First-principles data

We ran HSE06 on CaPtP2 (P2/m) and found that its calculated band gap with spin-orbit coupling is 0.00 eV.

We ran r2SCAN+rVV10 with HSE06 band edges on the LiZnP (110) [F-43m]/InP (110) [F-43m] heterojunction and found that its valence offset (film less substrate) is 0.504 eV and its conduction offset (film less substrate) is 0.974 eV.

When C24H40N2O4 (P-1, triclinic) is calculated with r2SCAN with spin–orbit coupling, the valence spin splitting is 0.00 meV, the valence spin splitting coefficient α is 0.00 eV Å, the conduction spin splitting is 0.00 meV and the conduction spin splitting coefficient α is 0.00 eV Å.

We ran r2SCAN+rVV10 on PaHg2F7 (Cc, monoclinic) and found that its nearest neighbours (Pa–F) is 2.10 Å and its nearest neighbours (Hg–F) is 2.16 Å.

When Ni3Mn2Ge (R-3m, rhombohedral) is calculated with r2SCAN, the mean Bader basin volume (Mn) is 11.9 Å³, the mean Bader basin volume (Ni) is 12.4 Å³ and the mean Bader basin volume (Ge) is 14.1 Å³.

We ran PBEsol+U on CaAg2RhF8 (P2/m) (remark: has imaginary modes; without LO-TO splitting) and found that its highest zone-center phonon is 572 cm⁻¹.

When BeLiP (P6_3/mmc, hexagonal) is calculated with MACE-MPA-0 (machine-learned potential) (remark: without LO-TO splitting), the highest zone-center phonon is 626 cm⁻¹.

We ran r2SCAN on Hf3Ni8Cu (R3m) and found that its colour CIELAB (L*) is 83, its colour CIELAB (a*) is 1, its colour CIELAB (b*) is 5 and its colour CIELAB (C*) is 5.

When p-type conduction in Ga2Mg3Se6 (R3, rhombohedral) is calculated with r2SCAN with spin–orbit coupling, the highest power factor over relaxation time (300 K) is 11 ×10¹⁰ W/(m K² s), the highest power factor over relaxation time (600 K) is 19 ×10¹⁰ W/(m K² s) and the highest power factor over relaxation time (900 K) is 22 ×10¹⁰ W/(m K² s).

We ran r2SCAN on Al8NbZr3 (R3m, rhombohedral) and found that its mean Bader charge (Zr) is 0.99 e, its mean Bader charge (Nb) is 0.16 e and its mean Bader charge (Al) is -0.39 e.

When SnNiRh2 (I4/mmm, tetragonal) is calculated with r2SCAN, the field gradient Vzz (Rh) is 3.37 ×10²¹ V/m², the field gradient's asymmetry (Rh) is 0.00, the field gradient Vzz (Ni) is 4.74 ×10²¹ V/m², the field gradient's asymmetry (Ni) is 0.00, the quadrupole coupling size (Ni) is 18.6 MHz and the highest NQR line (Ni) is 9.29 MHz.

When p-type conduction in PdPbF4 (I4/mcm, tetragonal) is calculated with r2SCAN with spin–orbit coupling (remark: The undoped crystal's own electrons and holes change the coefficient by 10 μV/K or more up to 10¹⁹ per cm³ at 900 K, and the second set's often at heavier doping and lower temperature too. Those values, of which some even have their sign reversed, hang on the gap, and on giving electrons and holes the same relaxation time. r2SCAN usually makes a gap too narrow. HSE06 gives these bands a gap of 2.87 eV; The holes are so heavy that they may hop rather than move in bands, which the calculation assumes), the Seebeck coefficient at 300 K (doping 1e+18 per cm³) is 698 μV/K, the Seebeck coefficient at 300 K (doping 1e+19 per cm³) is 500 μV/K, the Seebeck coefficient at 300 K (doping 1e+20 per cm³) is 312 μV/K and the Seebeck coefficient at 300 K (doping 1e+21 per cm³) is 160 μV/K.

We ran r2SCAN+rVV10 on a neutral Te vacancy in BiSiTe3 (P-31m) (Te-rich) and found that its unrelaxed formation energy is 2.30 eV and its change of net moment is 0.0 μB.

When the 119Sn Mössbauer effect in perovskite cadmium metastannate is calculated with r2SCAN, the isomer shift against CaSnO3 or SnO2 (Sn) is 0.09 mm/s, the quadrupole splitting (Sn) is -0.27 mm/s, the field gradient Vzz (Sn) is 3.23 ×10²¹ V/m² and the field gradient's asymmetry (Sn) is 0.22.

When Ga2TiZr2 (Immm, orthorhombic) is calculated with r2SCAN, the mean spins with what they induce (Zr) is 0.50 μB and the mean spins with what they induce (Ti) is 0.98 μB.

We ran r2SCAN on Ho3ScO6 (R-3) and found that its electron Frohlich coupling is 1.78, its electron polaron binding is 137 meV, its electron polaron mass is 0.75 m_e and its mean longitudinal polar phonon is 75 meV.

When AuCaSi2 (P2_1/m, monoclinic) is calculated with r2SCAN, the bulk modulus is 88 GPa.

When TlHf4C3 (P6_3/mmc, hexagonal) is calculated with r2SCAN, the bulk modulus is 174 GPa.

We ran HSE06 on a (33-1)-oriented Be2ZnSe3 surface (Cc, monoclinic) (Se-terminated, with ZnBe2Se2 beneath, from the bulk band edges) and found that its surface ionization energy is 6.4 eV.

We ran r2SCAN on a learned potential's paths on migration of the La vacancy in MoLa2O6 (P2_1/c, monoclinic) (ion charge: 3, path: the easiest) and found that its migration barrier is 1.43 eV.

When BiNb2Ti4 (C2, monoclinic) is calculated with r2SCAN, the electrons per atom (filled shells, Bi 6p) is 3.7 and the band centre from the Fermi level (filled shells, Bi 6p) is -3.88 eV.

We ran r2SCAN on Cu5Fe (Amm2, orthorhombic) and found that its electrons per atom (filled shells, Fe 3d) is 6.7, its band centre from the Fermi level (filled shells, Fe 3d) is -3.13 eV, its electrons per atom (filled shells, Cu 3d) is 9.8 and its band centre from the Fermi level (filled shells, Cu 3d) is -3.12 eV.

When C3H3F3LiNO3S (P2_1/c, monoclinic) is calculated with r2SCAN+rVV10 shifted to the HSE06 gap, the refractive index at 589 nm (along b) is 1.46, the refractive index at 589 nm (nearly perpendicular to the bc plane) is 1.47 and the refractive index at 589 nm (at 4° from c) is 1.58.

When BaSrIn2Sn2 (P63/mmc) is calculated with r2SCAN, the shear modulus is 24.7 GPa, the Young's modulus is 60.7 GPa, the Poisson ratio is 0.23, the density is 5.79 g/cm³, the hydrostatic bulk modulus is 35.7 GPa and the universal anisotropy index is 0.41.

We ran r2SCAN on Rh3CuZn2 (Cmmm) and found that its formation energy is -0.2 eV per atom.

We ran r2SCAN on HfMo (Imma) and found that its formation energy is -0.1 eV per atom.

We ran r2SCAN on matsubaraite (Ti5Sr4Si4O22) (C2/m, monoclinic) and found that its highest mode slope is 8.3 cm-1/GPa, its highest mode Gruneisen parameter is 1.04, its least Gruneisen parameter of modes from 50 cm-1 is -1.2 and its bulk modulus is 139 GPa.

We ran r2SCAN+rVV10 shifted to the HSE06 gap on Sr2H2IBr (P4mm, tetragonal) and found that its refractive index at long wavelengths is 1.96, its electronic permittivity is 3.86, its refractive index at 589 nm is 2.02, its birefringence at long wavelengths is 0.004, its birefringence at 589 nm is 0.010 and its Abbe number is 26.

When BaNaP (P-62m, hexagonal) is calculated with HSE06, the calculated least direct gap is 1.55 eV, the density is 3.73 g/cm³ and the energy above competing phases is -73 meV/atom.

We ran HSE06+D3 on SiF4 (tetrafluorosilane) (C2/c, monoclinic) (+2% biaxial strain in the (001) plane, other dimensions held) (remark: doubtful) and found that its hole mass (harmonic mean over directions) is 7.606 m_e.

We ran r2SCAN+rVV10 on USc2Tl2Te6 (C2/m, monoclinic) and found that its distance to the next valence band of its spin is 0.05 eV.

We ran r2SCAN with spin–orbit coupling on SnHgAg2Se4 (Pmn2_1, orthorhombic) (remark: The undoped crystal's own electrons and holes change the coefficient by 10 μV/K or more up to 10¹⁹ per cm³ at 300 K, up to 10²⁰ at 600 K and up to 10²⁰ at 900 K, and the second set's often at heavier doping and lower temperature too. Those values, of which some even have their sign reversed, hang on the gap, and on giving electrons and holes the same relaxation time. r2SCAN usually makes a gap too narrow. HSE06 gives these bands a gap of 0.41 eV) and found that its undoped conductivity over relaxation time (300 K) is 0.66 ×10¹⁸ per Ω m s, its undoped conductivity over relaxation time (600 K) is 1.7 ×10¹⁸ per Ω m s and its undoped conductivity over relaxation time (900 K) is 3.0 ×10¹⁸ per Ω m s.